DFT results

compound, space group, functional, result
Na2MgGeO4, I-4, r²SCAN, unit cell volume (Z = 2) 210.2 Å³
Ba2Ti3O8 (barium titanium oxide), No. 12, GGA-PBEsol, unit cell volume (26 atoms) 368.2 Å³
Pt10Zn3Sn3 intermetallic, No. 38, SevenNet-0 (machine-learned potential), volume of the conventional unit cell (32 atoms) 528.7 Å³
CaRh2B2 (calcium rhodium boride), No. 70, GGA-PBEsol, volume of the unit cell 565.8 Å³; number of atoms in the cell 40
GdScCu4 intermetallic, No. 58, SevenNet-l3i5 (machine-learned potential), volume of the conventional unit cell (Z = 4) 406.4 Å³
calcium metagermanate perovskite, No. 62, r²SCAN, unit cell volume (20 atoms) 207.1 Å³; volume per atom 10.36 Å³
CaAgGaSb2 (calcium silver gallium antimonide), No. 156, GGA-PBEsol, volume of the unit cell (5 atoms) 130.3 Å³
Hf3Al3C5, P63/mmc, r²SCAN, unit cell volume (22 atoms) 261.1 Å³